Simulation summary

1. RuSi4P4 in P1: r²SCAN gravimetric heat capacity (T = 300 K) 0.537 J g⁻¹ K⁻¹
2. orthorhombic BeSiN2 in Pna21: r²SCAN gravimetric heat capacity (T = 300 K) 0.785 J g⁻¹ K⁻¹
3. LaCrTeO6 in P-31c: r²SCAN+U gravimetric heat capacity (T = 300 K) 0.403 J g⁻¹ K⁻¹
4. chalcopyrite CdSnAs2 in I-42d: r²SCAN+rVV10 gravimetric heat capacity (T = 300 K) 0.251 J g⁻¹ K⁻¹
5. β-GaS in P63/mmc: r²SCAN+rVV10 gravimetric heat capacity (T = 300 K) 0.440 J g⁻¹ K⁻¹
6. Cd3ZnSe4 in P-43m: r²SCAN+rVV10 gravimetric heat capacity (T = 300 K) 0.267 J g⁻¹ K⁻¹
7. rhombohedral O$_6$RhScSr$_3$ in R$\bar{3}$c: r²SCAN gravimetric heat capacity (T = 300 K) 0.450 J g⁻¹ K⁻¹
8. orthorhombic Hf$_2$MgO$_5$ in Cmcm: r²SCAN gravimetric heat capacity (T = 300 K) 0.333 J g⁻¹ K⁻¹